{"formula": "BiO6SbTi", "sg": "#149", "case": "at 300 K", "xc": "r2SCAN", "volumetric heat capacity at constant volume [MJ/(m³ K)]": 2.43, "100 × F_cubic/F_harmonic at classical thermal displacements": 14}
{"formula": "O4PtTe", "sg": "#82", "xc": "PET-MAD-S 1.6 (machine-learned potential)", "remark": "without LO-TO splitting", "highest Γ-point phonon frequency [cm-1]": 628}
{"formula": "Ag3BiTe4", "sg": "#121", "xc": "TM", "mean atomic volume [A^3/atom]": 33}
{"formula": "Ga6Hf4Pd7", "sg": "#229", "xc": "r2SCAN", "4p orbital population per Ga atom (occupied states)": 2.3, "centroid of the occupied Ga 4p PDOS (E_F = 0) [eV]": -3.41}
{"formula": "CaCl2 (calcium chloride)", "sg": "#136", "case": "electrons", "xc": "r²SCAN + spin-orbit coupling", "Seebeck coefficient S at T = 900 K and doping concentration 1e+18 cm⁻³ [μV/K]": -695, "Seebeck coefficient S at T = 900 K and doping concentration 1e+19 cm⁻³ [μV/K]": -498, "Seebeck coefficient S at T = 900 K and doping concentration 1e+20 cm⁻³ [μV/K]": -309, "Seebeck coefficient S at T = 900 K and doping concentration 1e+21 cm⁻³ [μV/K]": -171}
{"formula": "GeLaSc", "sg": "#139", "case": "no spin", "xc": "r2SCAN", "crystallographic density D_x [g/cm^3]": 5.48, "energy of cohesion [eV/atom]": 4.75, "density of states at the Fermi level [per eV per atom]": 1.232}
{"formula": "In4SSe3", "sg": "#160", "xc": "r²SCAN+D4", "mean atomic volume [A^3/atom]": 29}
{"formula": "Br2Cl3Cs2IS", "sg": "#42", "xc": "r2SCAN", "wavenumber of the lowest-lying optical phonon at the Brillouin zone centre (negative if imaginary) [cm-1]": 29.02, "one-third of the trace of the high-frequency dielectric tensor": 3.959, "static refractive index n(0) averaged over directions": 1.990}
{"formula": "FeTa2O6 (iron(II) tantalate)", "sg": "#2", "xc": "r²SCAN+U+rVV10", "remark": "the magnetic order is undecided", "net spin moment [μ_B/atom]": 0.4}
{"formula": "Ba3Pt2Sn4", "sg": "C2/m", "xc": "r2SCAN", "⟨q_Bader⟩(Ba) [e]": 1.25, "⟨q_Bader⟩(Pt) [e]": -1.37, "⟨q_Bader⟩(Sn) [e]": -0.25}
{"formula": "monoclinic zirconium dioxide", "case": "B diffusing interstitially, q = +3", "xc": "CCSD(T) embedded in RPA+", "remark": "this method missed its lab check", "migration energy along the [0 0 1] direction [eV]": 0.67}
{"formula": "Rb4La3PaTe8", "sg": "R-3m", "xc": "r²SCAN+rVV10", "net spin moment [μ_B/atom]": 0.0}
{"formula": "Ba3SiO5 (tribarium silicate)", "sg": "#140", "xc": "r2SCAN", "r2SCAN-BTE κ_l ∥ a at room temperature [W/m·K]": 1.41, "b-axis lattice thermal conductivity at room temperature from the Boltzmann transport equation with r2SCAN [W/m·K]": 1.41, "lattice contribution to the c-axis thermal conductivity at room temperature from Boltzmann transport theory at the r2SCAN level [W/m·K]": 1.30, "phonon mean free path at 50% cumulative lattice thermal conductivity at room temperature (BTE, r2SCAN) [nm]": 2.0, "isotopically pure average lattice thermal conductivity at room temperature (r2SCAN, BTE) [W/m·K]": 1.38, "four-phonon contribution to the total scattering rate of heat-carrying phonons at room temperature (BTE, r2SCAN) [%]": 25.6}
{"formula": "Sc0.25Y0.75VO4", "sg": "#141", "case": "random alloy", "xc": "HSE06", "calculated E_g (with SOC) [eV]": 4.38, "calculated bowing constant of the band gap [eV]": 0.17}
{"formula": "Cl9Rb3Sc2", "sg": "#167", "case": "at 300 K", "xc": "r²SCAN+rVV10", "100 × F_cubic/F_harmonic at classical thermal displacements": 22, "Γ_4ph as a percentage of Γ_total for heat-carrying phonons": 21, "off-diagonal contribution to lattice thermal conductivity in percent": 39}
{"formula": "FeO8P2Sn", "sg": "#11", "case": "at 600 K", "xc": "r²SCAN+U", "a-axis κ_ph within one 100 nm crystallite [W/m·K]": 2.3, "lattice thermal conductivity along the b axis within a single 100 nm grain [W/m·K]": 2.5, "lattice thermal conductivity along the c axis within a single 100 nm grain [W/m·K]": 2.0}
{"formula": "amorphous Ta2O5-ZrO2-SiO2 (33.3 mol% ZrO2 and 7.9 mol% SiO2, balance Ta2O5)", "xc": "r²SCAN+rVV10", "remark": "a learned potential made the glass", "high-frequency dielectric constant ε_∞": 4.23, "static relative permittivity": 18.8}
{"formula": "HfO8Pb5", "sg": "#117", "case": "far pair", "xc": "HSE06", "calculated widest gap in the density of states around E_F [eV]": 2.733, "calculated ε(lowest unoccupied) − ε(highest occupied) [eV]": 2.733, "pair binding energy (negative = bound) [eV]": -0.031}
{"formula": "AlBFe6Ga", "sg": "#174", "case": "no spin", "xc": "r2SCAN", "mean atomic volume [A^3/atom]": 10}
{"formula": "Nb2Ni3Se8", "sg": "Pbam", "xc": "r2SCAN", "crystallographic density D_x [g/cm^3]": 5.88, "energy above the lowest-energy combination of other phases [meV atom⁻¹]": -41, "energy of cohesion [eV/atom]": 4.32}
{"formula": "CaGeIrO6", "sg": "#163", "xc": "r2SCAN", "remark": "without LO-TO splitting", "highest Γ-point phonon frequency [cm-1]": 731}
{"formula": "CuCrZrSe4", "sg": "Imma", "xc": "r2SCAN", "mean atomic volume [A^3/atom]": 22}
{"formula": "NiPt2Sc2", "sg": "#71", "xc": "r2SCAN", "calculated E_g (with SOC) [eV]": 0.00}
{"formula": "Cr5Ga(10-14) surface", "sg": "#164", "xc": "r2SCAN", "surface formation energy [J/m²]": 2.4}
{"formula": "TbTl3", "sg": "#221", "xc": "r2SCAN", "imaginary part of the interband dielectric function at 3 eV": 10, "imaginary part of the interband dielectric function at 5 eV": 6.3}
{"formula": "InLa4Zn2", "sg": "#166", "xc": "r2SCAN", "5d orbital population per La atom (occupied states)": 2.4, "centroid of the occupied La 5d PDOS (E_F = 0) [eV]": -1.33, "4f orbital population per La atom (occupied states)": 0.1, "centroid of the occupied La 4f PDOS (E_F = 0) [eV]": -0.85, "3d orbital population per Zn atom (occupied states)": 9.9, "centroid of the occupied Zn 3d PDOS (E_F = 0) [eV]": -7.15}
{"formula": "LiNpSe4Tl2", "sg": "#10", "xc": "r²SCAN+rVV10", "hole effective mass at 2° from the c* axis [m_0]": 1.6, "b-axis hole mass m_h,b [m_0]": 2.1, "effective hole mass along a direction 2° from the a axis [m_0]": 8.3}
{"formula": "Ga3InP2Sb2", "sg": "#156", "case": "+3% biaxial strain in the (0001) plane", "xc": "r2SCAN", "wavenumber of the lowest-lying optical phonon at the Brillouin zone centre (negative if imaginary) [cm-1]": 40.32}
{"formula": "AlSe3Y", "sg": "#36", "xc": "HSE06", "calculated band-gap energy [eV]": 2.7}
{"formula": "monoclinic gallium(III) oxide", "case": "Ge_{Ga}–Be_{Ga} center", "xc": "PBE0", "pairing energy (Be_{Ga}⁰ + Ge_{Ga}⁺ ⇌ (Be_{Ga}–Ge_{Ga})⁺, energy cost of separating the pair) [eV]": 0.09, "pairing energy (Be_{Ga}⁻ + Ge_{Ga}⁺ ⇌ (Be_{Ga}–Ge_{Ga})⁰, energy cost of separating the pair) [eV]": 0.44}
{"formula": "In in place of Ge or Si at the interface of NiSi0.5Ge0.5(010) on Si0.5Ge0.5(001)", "case": "1.62×10¹⁴ per cm²", "xc": "HSE06", "remark": "an idealized interface; the same calculation in r2SCAN failed its lab check", "ΔE (substituting for Si in bulk Si0.5Ge0.5, relative to the main interface site) [eV]": 1.14, "energy of the impurity replacing Ge in the third atomic layer of Si0.5Ge0.5 with respect to the main interface site [eV]": 0.88, "relative energy E_rel at the germanium site in the 1st atomic plane of Si0.5Ge0.5 (main interface site taken as zero) [eV]": 0.11, "energy of the impurity replacing Ge in the third atomic layer of NiSi0.5Ge0.5 with respect to the main interface site [eV]": 0.00, "ΔE (substituting for Ge in bulk NiSi0.5Ge0.5, relative to the main interface site) [eV]": 0.20}
{"formula": "defect chalcopyrite zinc aluminum selenide", "experiment": "band gap = 3.68 eV (single crystal, 10 K, direct, from A exciton series limit, E||c, excitonic reflection spectra)", "xc": "evGW0 from r²SCAN", "smallest direct gap from eigenvalue self-consistent GW0 [eV]": 4.05}